DFT results

According to HSE06+BSE, InPO4 [I-4] has an E_b (lowest direct exciton) of 1.356 eV, a lowest dipole-allowed exciton energy of 4.514 eV and a RI at 589 nm (incl. excitons) of 1.655. Experiment gives InPO4 (orthorhombic, Cmcm) a refractive index of 1.608 (least principal value).

At the r2SCAN meta-GGA level, MgPdPtAu [#47] shows a PDOS(E_F) of palladium 4d orbitals per eV per atom of Pd of 0.43, a PDOS(E_F) of platinum 5d orbitals per eV per atom of Pt of 0.64 and a PDOS(E_F) of gold 5d orbitals per eV per atom of Au of 0.19.

According to r2SCAN+rVV10, GaSnBi [#107] has a theoretical density of 8.68 g/cm^3.

According to r2SCAN+rVV10, XeF2 [#139] has a mean Bader effective charge Q_B of Xe of 1.24 e and a mean Bader effective charge Q_B of F of -0.62 e.

At the r2SCAN meta-GGA level, EuBiO2(NO3) [#8] shows a PDOS(E_F) of europium 5d orbitals per eV per atom of Eu of 0.063, a PDOS(E_F) of europium 4f orbitals per eV per atom of Eu of 2.68, a PDOS(E_F) of bismuth 6s orbitals per eV per atom of Bi of 0.003, a PDOS(E_F) of bismuth 6p orbitals per eV per atom of Bi of 0.058, a PDOS(E_F) of nitrogen 2p orbitals per eV per atom of N of 0.50 and a PDOS(E_F) of oxygen 2p orbitals per eV per atom of O of 0.15.

At the r2SCAN meta-GGA level, Cu3Au-type Pt3In shows an elastic tensor component C11 of 285 GPa, an elastic tensor component C12 of 187 GPa and an elastic tensor component C44 of 83.6 GPa.

According to r2SCAN meta-GGA, YPdSi3 [#10] has a theoretical density of 5.21 g/cm^3.

According to r2SCAN+rVV10, TlGeIBr2 [#8] has a volume per atom of 36.0 Å³/atom.

According to r2SCAN + spin-orbit coupling, AsTeSe3 [#11] (remark: The undoped crystal's own electrons and holes change the coefficient by 10 μV/K or more up to 10²¹ per cm³ at 300 K, up to 10²¹ at 600 K and up to 10²¹ at 900 K, and the second set's often at heavier doping and lower temperature too. Those values, of which some even have their sign reversed, hang on the overlap, and on giving electrons and holes the same relaxation time. r2SCAN can close a real gap. HSE06 gives these bands no gap) has a σ/τ (undoped, 300 K) of 87 ×10¹⁸ per Ω m s, a σ/τ (undoped, 600 K) of 87 ×10¹⁸ per Ω m s and a σ/τ (undoped, 900 K) of 87 ×10¹⁸ per Ω m s.

At the HSE06 + spin-orbit coupling level, electrons in MgTi4(PO4)6 [R-3] (remark: The electrons are so heavy that they may hop rather than move in bands, which the calculation assumes) shows a S (900 K, doping 1e+18 cm⁻³) of -855 μV/K, a S (900 K, doping 1e+19 cm⁻³) of -657 μV/K, a S (900 K, doping 1e+20 cm⁻³) of -458 μV/K and a S (900 K, doping 1e+21 cm⁻³) of -260 μV/K.

According to HSE06 hybrid DFT, Si on C's site next to a vacancy of C in C [Fd-3m] has an E_bind (energy cost of separating the pair) for Fermi level at the valence band maximum of 4.02 eV, an E_bind (energy cost of separating the pair) for Fermi level in the middle of the gap of 6.13 eV, an E_bind (energy cost of separating the pair) for Fermi level at the conduction band minimum of 8.27 eV and an E_bind (energy cost of separating the pair) for neutral defects of 4.94 eV.

At the r2SCAN + spin-orbit coupling level, Ni8RuPt2 [#2] shows a magnetocrystalline anisotropy K of 0.50 MJ/m³, a MAE of 0.045 meV per magnetic atom, a magnetic anisotropy field H_K of 1.6 T, a hardness parameter κ of 1.02, a theoretical maximum energy product of 118 kJ/m³ and a spin contribution to the magnetization of 0.77 T.

At the r2SCAN, with independent particles level, MnNi5 [#65] shows an imaginary refractive index k of the film at 193 nm of 1.87, an index of refraction of the film at 193 nm of 0.99 and a film thickness required to reach an optical density of 3 at 193 nm of 61 nm.

According to r2SCAN+rVV10, 1T-ZrS2 [P-3m1] (at 300 K) has a 100 × F_cubic/F_harmonic at classical thermal displacements of 17, a four-phonon scattering as a percentage of all scattering of heat-carrying phonons of 6 and a coherences' conductivity κ_C as a percentage of total lattice thermal conductivity of 1.

At the HSE06 hybrid DFT level, Ni(SO4)2 [#12] shows a highest Ni on-site moment magnitude within atom-centered spheres of 0.12 μ_B.

At the r2SCAN meta-GGA level, V2GaN [R-3m] shows a lowest optical phonon frequency at Γ (imaginary shown as negative) of 120.6 cm⁻¹, a 300 K lattice-scattering resistivity in the basal plane of 37.75 μΩ-cm, a phonon contribution to the c-axis resistivity at 300 K of 36.65 μΩ-cm, an electron-phonon coupling constant λ of 0.878 and a mean free path of electrons at 300 K of 2.080 nm.

According to r2SCAN+rVV10, a (010) slab of LaCoC [#14] (9.3 Å thick layer) has a surface energy γ of 1.58 J/m².

At the r2SCAN+rVV10 level, C9H18N4O2 [P-1] shows a per-atom electron population of the occupied N(2p) states of 3.8 and a barycentre of the filled part of the N 2p band referenced to the valence band edge E_v of -4.84 eV.

According to r2SCAN+rVV10 with HSE06 band edges, the Sn_Sb defect in ScSbSe3 [#11] (under the most favorable growth conditions for the defect) has a defect formation energy ΔH_D,q (q = 0, E_F = E_V) of 0.35 eV and a defect formation energy ΔH_D,q (q = -1, E_F = E_V) of 0.38 eV.

According to r2SCAN meta-GGA, ZrNbW [#74] has an ε_2^inter(3 eV) of 18 and an ε_2^inter(5 eV) of 11.

At the PET-OMAD-S (machine-learned potential) level, LiRbTe [#216] shows a volume per atom of 38.5 Å³/atom.

At the DFT-LDA level, Ba2CaTe3 [P-3m1] (remark: without LO-TO splitting) shows an ω_max(Γ) of 194 cm⁻¹.

According to HSE06 hybrid DFT, the W_N defect in Mg3WN4 [#31] (site 2a: 0 0.83 0.14) (remark: further charges may be stable) has an E(+1/+2) - E_VBM of 2.74 eV, an E_CBM - E(+1/+2) of 2.08 eV, an E(-1/+1) - E_VBM of 3.42 eV, an E_CBM - E(-1/+1) of 1.41 eV, an E(-2/-1) - E_VBM of 3.99 eV and an E_CBM - E(-2/-1) of 0.84 eV.

At the r2SCAN meta-GGA level, MgRu2Sn [#225] shows a bandwidth of the spin-wave dispersion of 237 meV.

At the r2SCAN meta-GGA level, Zr2NiGeSi [#12] shows a plasma frequency ω_p of 2.77 eV, a root-mean-square Fermi velocity of 2.73 ×10⁵ m/s, a ρ·λ of 21.5 ×10⁻¹⁶ Ω m², a smallest principal plasma frequency of 2.64 eV, a maximum Drude plasma frequency of 2.90 eV and an electrical resistivity times electron mean free path (ρ·λ) for transport along the best axis of 20.2 ×10⁻¹⁶ Ω m².

According to HSE06 hybrid DFT, a (100) slab of half-Heusler GdPtSb (terminated by a half-occupied layer of Pt over GdSb, from the bulk band edges) has a surface electron affinity of 3.14 eV.

According to r2SCAN meta-GGA, Sr3Ag2Sn3 [#63] has a resistivity–mean free path product along the worst axis of 50.7 ×10⁻¹⁶ Ω m².

At the r2SCAN meta-GGA level, Nb6Mn6Zn2GeSi3 [P-6] shows a bulk modulus B of 147 GPa.

At the DFT (PBEsol) level, B2Al4N5As [#156] shows a volume per atom of 10.6 Å³/atom.

According to r2SCAN meta-GGA, the Br_Cl defect in RbGeF2Cl [#11] (1/6 substitution) has a ΔE_sub of 0.39 eV.

At the r2SCAN meta-GGA level, a random alloy of In2Si0.2Ge1.8O7 [C2/m] shows a mean nearest-neighbour Si–O distance of 1.63 angstrom and a mean nearest-neighbour Ge–O distance of 1.75 angstrom.

According to HSE06 hybrid DFT, Cu2(OH)3Cl [#14] has a highest Cu on-site moment magnitude within atom-centered spheres of 0.77 μ_B.